r²SCAN predicts that intermetallic Mg₅Pd₄Al₄ (I4/m) has a ΔE_hull of 62 meV atom⁻¹, a cohesive energy of the solid of 3.59 eV/atom, a total density of states (TDOS) at EF of 0.22 per eV per atom, a bare linear specific-heat coefficient γb of 6.8 mJ/(mol K²) and a density of 4.86 g/cm3.

r²SCAN predicts that the yttrium iron ruthenium silicide Y₂FeRuSi₂ (P4̄m2) has a ΔE_hull of 72 meV atom⁻¹, a cohesive energy of the solid of 5.45 eV/atom, a total density of states (TDOS) at EF of 0.47 per eV per atom, a bare linear specific-heat coefficient γb of 6.66 mJ/(mol K²) and a density of 5.83 g/cm3.

r²SCAN gives intermetallic NbRuPd (Cmcm) a ΔE_hull of 63 meV atom⁻¹, a cohesive energy of the solid of 5.91 eV/atom, a total density of states (TDOS) at EF of 0.71 per eV per atom, a bare linear specific-heat coefficient γb of 5.01 mJ/(mol K²) and a density of 10.81 g/cm3.

r2SCAN+rVV10 predicts that La₆GeSb₅ (C2/m) has a ΔE_hull of 55 meV atom⁻¹, a cohesive energy of the solid of 4.99 eV/atom, a total density of states (TDOS) at EF of 0.53 per eV per atom, a bare linear specific-heat coefficient γb of 14.9 mJ/(mol K²), a density of 6.16 g/cm3 and a formation energy with SOC of -1.381 eV/atom.

r²SCAN predicts that intermetallic Pd₇InBi₂ (I4/mmm) has a ΔE_hull of 52 meV atom⁻¹, a cohesive energy of the solid of 3.88 eV/atom, a total density of states (TDOS) at EF of 0.27 per eV per atom, a bare linear specific-heat coefficient γb of 6.3 mJ/(mol K²), a density of 11.3 g/cm3 and a formation energy with SOC of -0.285 eV/atom.

r²SCAN predicts that the neodymium palladium sulfide NdPd₃S₄ (Pm3̄n) has a ΔE_hull of 0.0 meV atom⁻¹, a total density of states (TDOS) at EF of 0.43 per eV per atom, a bare linear specific-heat coefficient γb of 8.16 mJ/(mol K²) and a density of 6.43 g/cm3.

r²SCAN predicts that the scandium zirconium molybdenum carbide ScZrMo₂C₃ (Cm) has a ΔE_hull of 67 meV atom⁻¹, a cohesive energy of the solid of 6.77 eV/atom, a total density of states (TDOS) at EF of 0.36 per eV per atom, a bare linear specific-heat coefficient γb of 5.88 mJ/(mol K²) and a density of 6.59 g/cm3.

r²SCAN gives intermetallic Ni₂PtAu (P4/nmm) a ΔE_hull of 66 meV atom⁻¹, a cohesive energy of the solid of 4.61 eV/atom, a total density of states (TDOS) at EF of 0.91 per eV per atom, a bare linear specific-heat coefficient γb of 8.60 mJ/(mol K²), a density of 15.57 g/cm3 and a formation energy with SOC of -0.016 eV/atom.

r2SCAN+rVV10 predicts that Gd₄CCl₆ (Pbam) has a ΔE_hull of 9 meV atom⁻¹, a cohesive energy of the solid of 5.12 eV/atom, a total density of states (TDOS) at EF of 0.14 per eV per atom, a bare linear specific-heat coefficient γb of 3.6 mJ/(mol K²) and a density of 4.65 g/cm3.

r²SCAN gives Ti₄C₃P (P6₃/mmc) a ΔE_hull of 2 meV atom⁻¹, a cohesive energy of the solid of 6.68 eV/atom, a total density of states (TDOS) at EF of 0.31 per eV per atom, a bare linear specific-heat coefficient γb of 5.76 mJ/(mol K²) and a density of 4.73 g/cm3.

r²SCAN gives the iron nickel ruthenium phosphide Fe₂NiRuP₂ (Pmc2₁) a ΔE_hull of 22 meV atom⁻¹, a cohesive energy of the solid of 4.95 eV/atom, a total density of states (TDOS) at EF of 0.40 per eV per atom, a bare linear specific-heat coefficient γb of 5.64 mJ/(mol K²) and a density of 8.12 g/cm3.

r²SCAN predicts that intermetallic Sc₃MgCo₈ (R3m) has a ΔE_hull of 0.0 meV atom⁻¹, a cohesive energy of the solid of 4.52 eV/atom, a total density of states (TDOS) at EF of 1.07 per eV per atom, a bare linear specific-heat coefficient γb of 30.1 mJ/(mol K²) and a density of 6.42 g/cm3.

r2SCAN+rVV10 gives Y₈CS₃ (R3̄m) a ΔE_hull of 56 meV atom⁻¹, a cohesive energy of the solid of 5.57 eV/atom, a total density of states (TDOS) at EF of 0.24 per eV per atom, a bare linear specific-heat coefficient γb of 6.8 mJ/(mol K²) and a density of 4.50 g/cm3.

r²SCAN predicts that Ti3CrRh2 (P4/mmm) has a ΔE_hull of 26 meV atom⁻¹, a cohesive energy of the solid of 5.32 eV/atom, a total density of states (TDOS) at EF of 0.64 per eV per atom, a bare linear specific-heat coefficient γb of 9.00 mJ/(mol K²) and a density of 7.69 g/cm3.

r²SCAN gives intermetallic Hf₂RhPd₅ (Pbam) a ΔE_hull of 0.0 meV atom⁻¹, a cohesive energy of the solid of 5.70 eV/atom, a total density of states (TDOS) at EF of 0.42 per eV per atom, a bare linear specific-heat coefficient γb of 7.84 mJ/(mol K²), a density of 13.16 g/cm3 and a formation energy with SOC of -0.869 eV/atom.

r²SCAN gives Y₈Ge₅S (I4̄) a ΔE_hull of 71 meV atom⁻¹, a cohesive energy of the solid of 5.07 eV/atom, a total density of states (TDOS) at EF of 0.54 per eV per atom, a bare linear specific-heat coefficient γb of 17.9 mJ/(mol K²) and a density of 5.43 g/cm3.

r²SCAN gives MgPdIn4 (I4/mcm) a ΔE_hull of 0.0 meV atom⁻¹, a cohesive energy of the solid of 2.87 eV/atom, a total density of states (TDOS) at EF of 0.40 per eV per atom, a bare linear specific-heat coefficient γb of 5.70 mJ/(mol K²) and a density of 7.34 g/cm3.

r²SCAN predicts that the sodium protactinium iridium oxide Na₂PaIrO₆ (C2/m) has a ΔE_hull of 56 meV atom⁻¹, a cohesive energy of the solid of 5.48 eV/atom, a total density of states (TDOS) at EF of 0.29 per eV per atom, a bare linear specific-heat coefficient γb of 6.9 mJ/(mol K²), a density of 7.27 g/cm3 and a formation energy with SOC of -2.246 eV/atom.

r2SCAN+rVV10 gives the strontium ruthenium boride SrRuB (P4/nmm) a ΔE_hull of 4 meV atom⁻¹, a cohesive energy of the solid of 5.29 eV/atom, a total density of states (TDOS) at EF of 0.58 per eV per atom, a bare linear specific-heat coefficient γb of 4.11 mJ/(mol K²) and a density of 4.69 g/cm3.

r²SCAN predicts that intermetallic InGaSn₂ (P4/mmm) has a ΔE_hull of 161 meV atom⁻¹, a cohesive energy of the solid of 2.78 eV/atom, a total density of states (TDOS) at EF of 0.40 per eV per atom, a bare linear specific-heat coefficient γb of 3.76 mJ/(mol K²), a density of 7.06 g/cm3 and a formation energy with SOC of 0.164 eV/atom.

r2SCAN+U+rVV10 gives NiI2F2 (Cmmm) a ΔE_hull of 492 meV atom⁻¹, a total density of states (TDOS) at EF of 0.57 per eV per atom, a bare linear specific-heat coefficient γb of 6.75 mJ/(mol K²), a density of 5.93 g/cm3 and a formation energy with SOC of -0.896 eV/atom.

r²SCAN predicts that intermetallic PdCu₂Zn₆ (P6̄2m) has a ΔE_hull of 82 meV atom⁻¹, a cohesive energy of the solid of 2.46 eV/atom, a total density of states (TDOS) at EF of 0.29 per eV per atom, a bare linear specific-heat coefficient γb of 6.21 mJ/(mol K²) and a density of 8.57 g/cm3.

r²SCAN gives intermetallic MoPd₆Pt (Amm2) a ΔE_hull of 74 meV atom⁻¹, a cohesive energy of the solid of 4.54 eV/atom, a total density of states (TDOS) at EF of 0.82 per eV per atom, a bare linear specific-heat coefficient γb of 15.52 mJ/(mol K²), a density of 12.92 g/cm3 and a formation energy with SOC of -0.054 eV/atom.

r2SCAN+rVV10 gives the chromium niobium selenide Cr₂NbSe₆ (C2/m) a ΔE_hull of 49 meV atom⁻¹, a cohesive energy of the solid of 4.16 eV/atom, a total density of states (TDOS) at EF of 0.34 per eV per atom, a bare linear specific-heat coefficient γb of 7.29 mJ/(mol K²) and a density of 5.66 g/cm3.

r²SCAN gives AcNiZn2 (Cmcm) a ΔE_hull of 0.0 meV atom⁻¹, a cohesive energy of the solid of 3.12 eV/atom, a total density of states (TDOS) at EF of 0.46 per eV per atom, a bare linear specific-heat coefficient γb of 4.28 mJ/(mol K²), a density of 8.66 g/cm3 and a formation energy with SOC of -0.339 eV/atom.

r²SCAN predicts that SrRuSn2 (P21/m) has a ΔE_hull of 50 meV atom⁻¹, a cohesive energy of the solid of 4.07 eV/atom, a total density of states (TDOS) at EF of 0.49 per eV per atom, a bare linear specific-heat coefficient γb of 4.64 mJ/(mol K²), a density of 6.81 g/cm3 and a formation energy with SOC of -0.414 eV/atom.

r²SCAN gives MnAgAu2 (I-4m2) a ΔE_hull of 48 meV atom⁻¹, a cohesive energy of the solid of 3.42 eV/atom, a total density of states (TDOS) at EF of 0.31 per eV per atom, a bare linear specific-heat coefficient γb of 2.92 mJ/(mol K²), a density of 13.66 g/cm3 and a formation energy with SOC of -0.191 eV/atom.

r²SCAN gives the iron rhodium selenide FeRh₂Se₄ (Cm) a ΔE_hull of 45 meV atom⁻¹, a cohesive energy of the solid of 4.10 eV/atom, a total density of states (TDOS) at EF of 0.23 per eV per atom, a bare linear specific-heat coefficient γb of 3.78 mJ/(mol K²) and a density of 7.47 g/cm3.

r²SCAN gives intermetallic HfPd₆Zn (P4/mmm) a ΔE_hull of 15 meV atom⁻¹, a cohesive energy of the solid of 4.68 eV/atom, a total density of states (TDOS) at EF of 0.61 per eV per atom, a bare linear specific-heat coefficient γb of 11.60 mJ/(mol K²), a density of 12.05 g/cm3 and a formation energy with SOC of -0.626 eV/atom.

r²SCAN gives the strontium iridium tin nitride Sr₂IrSnN (P4/mmm) a ΔE_hull of 128 meV atom⁻¹, a cohesive energy of the solid of 4.38 eV/atom, a total density of states (TDOS) at EF of 0.63 per eV per atom, a bare linear specific-heat coefficient γb of 7.45 mJ/(mol K²), a density of 6.93 g/cm3 and a formation energy with SOC of -0.621 eV/atom.

r²SCAN predicts that intermetallic YNi₃CuAl (P2/m) has a ΔE_hull of 8 meV atom⁻¹, a cohesive energy of the solid of 4.71 eV/atom, a total density of states (TDOS) at EF of 0.60 per eV per atom, a bare linear specific-heat coefficient γb of 8.46 mJ/(mol K²) and a density of 6.96 g/cm3.

r²SCAN gives intermetallic YZn (Cmcm) a ΔE_hull of 31 meV atom⁻¹, a cohesive energy of the solid of 3.15 eV/atom, a total density of states (TDOS) at EF of 0.87 per eV per atom, a bare linear specific-heat coefficient γb of 4.08 mJ/(mol K²) and a density of 5.46 g/cm3.